DFT results

| Formula | Space group | System | observed | Functional | Remark | Result |
|---|---|---|---|---|---|---|
| FeRh₄Zn₂Si | P4/mmm, no. 123 | - | - | DFT (r2SCAN) | - | shear modulus 101 GPa; Young's modulus 262 GPa; lateral contraction ratio ν 0.30; mass density 9.99 g/cm3; modulus of hydrostatic compression 221 GPa; universal anisotropic index 0.06 |
| ScPt₅Si | P4/mmm, no. 123 | - | - | DFT (PBEsol) | - | lowest zone-centre optic mode frequency (negative when imaginary) 83.22 1/cm; basal-plane ρ_e-ph at 300 K 10.03 uOhm cm; e-ph resistivity at 300 K (I ∥ c) 15.05 uOhm cm; electron-phonon coupling constant λ 0.185; electron mean free path (EMFP) at 300 K 18.25 nm |
| Sc₂TaGe₂ | P4/mbm, no. 127 | - | - | DFT (r2SCAN) | - | Ta NQCC (absolute value) 1408 MHz; highest zero-field quadrupole resonance frequency of the Ta nuclei 302 MHz; principal component of the electric field gradient at the germanium site 7.43 ×10²¹ V/m²; Ge quadrupolar asymmetry parameter η_Q 0.77; Ge NQCC (absolute value) 35.2 MHz; highest zero-field quadrupole resonance frequency of the Ge nuclei 5.58 MHz |
| defect chalcopyrite mercury gallium sulfide | - | - | smallest direct gap 2.84 eV | hybrid DFT (HSE06) | - | computed min. direct gap 2.70 eV |
| HfZrCo2 | Fm-3m | - | - | r2SCAN with spin–orbit coupling | - | m_orb(Zr) for M ∥ a -0.026 μ_B; m_orb(Co) for M ∥ a 0.057 μ_B |
| YNiRu₂C | P4/mmm, no. 123 | - | - | DFT (r2SCAN) | - | bare plasma frequency ω_pl 3.50 eV; r.m.s. Fermi speed 4.52 ×10⁵ m/s; ρλ 20.4 ×10⁻¹⁶ Ω m²; minimum plasma frequency 2.41 eV; highest plasma frequency ω_p in any direction 3.94 eV; ρλ along the most favorable axis 16.2 ×10⁻¹⁶ Ω m² |
| Mg3RhAl3Si2 | P-62m | - | - | DFT (r2SCAN) | - | worst-axis ρ_0λ 12.7 ×10⁻¹⁶ Ω m² |
| PdIrSe4 | P2/m | - | - | r2SCAN+rVV10 | - | bulk modulus 71 GPa |
| Cs₃OsCl₇ | P4/mbm, no. 127 | - | - | r2SCAN+rVV10 | - | number of 5p electrons per cesium atom in filled states 6.0; normalized first moment of the occupied Cs 5p projected density of states about the VBM -7.44 eV; number of 5d electrons per osmium atom in filled states 6.0; normalized first moment of the occupied Os 5d projected density of states about the VBM -3.54 eV; number of 3p electrons per chlorine atom in filled states 5.5; normalized first moment of the occupied Cl 3p projected density of states about the VBM -2.90 eV |
| ScInGa₂ | P4/mmm, no. 123 | - | - | DFT (r2SCAN) | metallic, and in good metals electrons carry most of the heat | Pugh's ratio B/G 2.30; longitudinal wave velocity 4.27 km/s; shear wave velocity 2.24 km/s; average acoustic velocity 2.50 km/s; T_D 280 K; minimum phonon thermal conductivity 0.69 W/mK |
| sodium nickel dioxide (NaNiO₂) | Pmmn, no. 59 | (010) face, 6.8 Å thick film | - | DFT (r2SCAN) | - | surface ionization energy 4.33 eV |
| HfPtAl | P-62m | Ag substituting for Pt (next to 3 Al and 6 Hf), 1 in 9 | - | DFT (PBEsol) | - | ΔE_sub 2.39 eV |
| Y3PSb2 | Fmmm | - | - | CHGNet 0.3.0 (machine-learned potential) | - | bulk modulus 51 GPa |
| K(NH₃)₂NH₂ | C222₁, no. 20 | - | - | r2SCAN+rVV10 and r2SCAN | - | Fröhlich coupling constant α for electrons 2.98; polaronic binding energy of a conduction electron 125 meV; electron polaron mass 0.88 m₀; dimensionless Fröhlich hole–phonon coupling constant 9.13; effective LO phonon energy ħω_LO 40 meV |
| Y₂PtCuGa₄ | Amm2, no. 38 | - | - | DFT (r2SCAN) | - | stiffness matrix element C44 54.6 GPa; stiffness matrix element C55 64.5 GPa; stiffness matrix element C66 93.0 GPa |
| Y₂Mo₂O₇ | I4₁/a, no. 88 | - | - | r2SCAN+U | not an altermagnet | current spin polarization along the optimal direction 0.00 %; largest altermagnetic band splitting 0.00 eV; mean altermagnetic band splitting 0.000 eV |
| SiMgLaOxNy glass (Si:Mg:La = 53:39:8, O:N = 85:15) | - | - | - | r2SCAN+rVV10 | a learned potential made the glass; this method failed its lab check; its conductivities tend to be low | Allen-Feldman thermal conductivity at 600 K 1.17 W/mK |
| TlDyTe2 | R-3m | holes | - | hybrid DFT (HSE06) | - | 600 K Seebeck coefficient when doped to 1e+18 carriers per cubic centimeter 381 μV/K; 600 K Seebeck coefficient when doped to 1e+19 carriers per cubic centimeter 194 μV/K; 600 K Seebeck coefficient when doped to 1e+20 carriers per cubic centimeter 66 μV/K |
| VB (111) (CrB structure) covered by Sb (0001) | - | - | - | r2SCAN+rVV10 | - | reversible work per unit area to separate the interface into two free surfaces 1.34 J m⁻²; equilibrium contact angle 0 degrees; metal–substrate distance 2.09 Å |
| ZrSnO₄ | C2/c, no. 15 | - | - | DFT (r2SCAN) | - | rms atomic displacement of zirconium per Cartesian direction at 0 K 0.033 Å; rms atomic displacement of tin per Cartesian direction at 0 K 0.030 Å; rms atomic displacement of oxygen per Cartesian direction at 0 K 0.053 Å |
| KCeTeBr₂ | Cmcm, no. 63 | - | - | r2SCAN+rVV10 | - | energy above hull (E_hull) 69 meV atom⁻¹; cohesive energy (E_coh) 4.06 eV atom⁻¹; mass density 4.18 g/cm3; formation energy per atom including spin-orbit coupling -1.903 eV atom⁻¹ |
| Ti₂Ni₂GaSb | I4̄2d, no. 122 | (001) face, a half layer of Ni termination above Ti, from the bulk band edges | - | hybrid DFT (HSE06) | - | surface ionization energy 4.53 eV |
| Li₃V₂O₄F₂ | P2₁/m, no. 11 | - | - | r2SCAN+U shifted to the HSE06 gap | - | computed excess of the optical onset over the energy gap 0.00 eV; direct-transition absorption onset at α = 10 × 10⁴ cm⁻¹ 2.11 eV; ideal solar conversion efficiency of a 0.5 micron thick PV cell without phonon-assisted absorption 26.5 % |
| La₂FeAgC | P4/mmm, no. 123 | - | - | r2SCAN with spin–orbit coupling | - | m_L(Fe) with spins along the c direction 0.053 μ_B; m_orb(Fe) for M ∥ a 0.034 μ_B; m_orb(Ag) for M ∥ a -0.001 μ_B |